Computed values

compound  symmetry  method  result
TiVC  Pnma, #62  r2SCAN meta-GGA  nearest neighbours (V–C) 1.99 Å; nearest neighbours (Ti–C) 2.09 Å
Y₂Cu₃Zn  Cm, #8  r2SCAN meta-GGA  nearest neighbours (Cu–Cu) 2.49 Å; nearest neighbours (Cu–Zn) 2.49 Å; nearest neighbours (Y–Cu) 2.87 Å
DyRhBi  P-62m, #189  r2SCAN meta-GGA  nearest neighbours (Rh–Bi) 2.82 Å; nearest neighbours (Dy–Rh) 3.03 Å
Zn2VO3(PO4)  Cm  r2SCAN meta-GGA  nearest neighbours (P–O) 1.53 Å; nearest neighbours (V–O) 1.70 Å; nearest neighbours (Zn–O) 1.97 Å
Na2LaPrS4  P2/m  r2SCAN+rVV10  nearest neighbours (Pr–S) 2.87 Å; nearest neighbours (La–S) 2.88 Å; nearest neighbours (Na–S) 2.95 Å
Ta5Mo2  P-1  r2SCAN meta-GGA  nearest neighbours (Ta–Mo) 2.72 Å
Ba₄AlSbO₈  Cmmm, #65  r2SCAN meta-GGA  nearest neighbours (Al–O) 1.90 Å; nearest neighbours (Sb–O) 2.00 Å; nearest neighbours (Ba–O) 2.71 Å
HfPt₂Ag  P4/mmm, #123  r2SCAN meta-GGA  nearest neighbours (Hf–Pt) 2.82 Å; nearest neighbours (Pt–Ag) 2.83 Å
BaIrCu2  R3m  r2SCAN meta-GGA  nearest neighbours (Ir–Cu) 2.50 Å; nearest neighbours (Cu–Cu) 2.51 Å; nearest neighbours (Ba–Cu) 2.94 Å
ZrTaIr2  Pmma  r2SCAN meta-GGA  nearest neighbours (Ta–Ir) 2.74 Å; nearest neighbours (Zr–Ir) 2.81 Å
KZnScS₃  Cmcm, #63  r2SCAN meta-GGA  nearest neighbours (Zn–S) 2.28 Å; nearest neighbours (Sc–S) 2.61 Å; nearest neighbours (K–S) 3.21 Å
CaSc₂Zn₉  R-3m, #166  r2SCAN meta-GGA  nearest neighbours (Zn–Zn) 2.57 Å; nearest neighbours (Sc–Zn) 2.97 Å; nearest neighbours (Ca–Zn) 3.05 Å
La6Bi3Sb2Te  C2/m  r2SCAN+rVV10  nearest neighbours (La–Sb) 3.24 Å; nearest neighbours (La–Bi) 3.26 Å; nearest neighbours (La–Te) 3.30 Å
YPt₂Sn₂  P4/nmm, #129  r2SCAN meta-GGA  nearest neighbours (Pt–Sn) 2.56 Å; nearest neighbours (Y–Sn) 3.35 Å
BiSe₂  P1, #1  r2SCAN+rVV10  nearest neighbours (Se–Se) 2.41 Å; nearest neighbours (Bi–Se) 2.68 Å
Hf₂Co₃Ga₄  Fmmm, #69  r2SCAN meta-GGA  nearest neighbours (Co–Ga) 2.43 Å; nearest neighbours (Hf–Co) 2.89 Å
C₁₄H₁₃N₃O₄S  P-1, #2  r2SCAN+rVV10  nearest neighbours (H–N) 1.03 Å; nearest neighbours (C–H) 1.08 Å; nearest neighbours (O–N) 1.22 Å; nearest neighbours (C–N) 1.29 Å; nearest neighbours (C–C) 1.38 Å; nearest neighbours (O–S) 1.43 Å
C₈H₆CuN₃  P2₁/c, #14  r2SCAN+rVV10  nearest neighbours (C–H) 1.08 Å; nearest neighbours (C–N) 1.34 Å; nearest neighbours (C–C) 1.38 Å; nearest neighbours (Cu–N) 1.90 Å
Ni₂ScTaO₆  R3, #146  r2SCAN+U  nearest neighbours (Ta–O) 1.93 Å; nearest neighbours (Ni–O) 2.03 Å; nearest neighbours (Sc–O) 2.03 Å
LaZn₆Ga₂  P4/mmm, #123  r2SCAN meta-GGA  nearest neighbours (Zn–Ga) 2.53 Å; nearest neighbours (Zn–Zn) 2.69 Å; nearest neighbours (La–Ga) 3.23 Å
Zr2MnZn  P4/mmm  r2SCAN meta-GGA  nearest neighbours (Zr–Mn) 2.90 Å; nearest neighbours (Zr–Zn) 2.90 Å
Ca₂IrGa  R3m, #160  r2SCAN+rVV10  nearest neighbours (Ir–Ga) 2.45 Å; nearest neighbours (Ca–Ga) 3.08 Å; nearest neighbours (Ca–Ir) 3.08 Å
Cs3La3CeS8  R-3m  r2SCAN+rVV10  nearest neighbours (Ce–S) 2.75 Å; nearest neighbours (La–S) 2.89 Å; nearest neighbours (Cs–S) 3.53 Å
Fr₆Zn₂O₅  Cm, #8  r2SCAN+rVV10  nearest neighbours (Zn–O) 1.88 Å; nearest neighbours (Fr–O) 2.89 Å
LaIrIn₃  Pnma, #62  r2SCAN meta-GGA  nearest neighbours (Ir–In) 2.66 Å; nearest neighbours (La–Ir) 3.25 Å
Na₃UGe₂Te₆  C2/m, #12  r2SCAN+rVV10  nearest neighbours (U–Te) 2.99 Å; nearest neighbours (Ge–Te) 3.00 Å; nearest neighbours (Na–Te) 3.21 Å
La3ScIn4  P4/mmm  r2SCAN meta-GGA  nearest neighbours (Sc–In) 3.11 Å; nearest neighbours (La–In) 3.41 Å
AuCrI₄  C2/c, #15  r2SCAN+U+rVV10  nearest neighbours (Au–I) 2.57 Å; nearest neighbours (Cr–I) 2.73 Å
TiFe₂Pt  P4/mmm, #123  r2SCAN meta-GGA  nearest neighbours (Fe–Pt) 2.67 Å; nearest neighbours (Ti–Fe) 2.67 Å
Y₈CoZn₂  Cm, #8  r2SCAN meta-GGA  nearest neighbours (Y–Co) 2.52 Å; nearest neighbours (Y–Zn) 2.94 Å
Cs₂Ru₂OF₁₀  P2/c, #13  r2SCAN meta-GGA  nearest neighbours (Ru–O) 1.84 Å; nearest neighbours (Ru–F) 1.88 Å; nearest neighbours (Cs–F) 2.98 Å
Cr(NH₃)₄ICl₂  C2/m, #12  r2SCAN+U+rVV10  nearest neighbours (N–H) 1.02 Å; nearest neighbours (Cr–N) 2.08 Å; nearest neighbours (Cr–Cl) 2.34 Å; nearest neighbours (H–I) 2.74 Å